{"formula": "Sn3Ge3Se3STe2", "sg": "Cm, monoclinic", "xc": "AM05", "remark": "doubtful: it includes the strain energy of another functional's geometry", "excess enthalpy over a mechanical mixture of Cm Sn3Ge3Se4Te2 and Cm Sn3Ge3S4Te2 [meV atom⁻¹]": -1.789}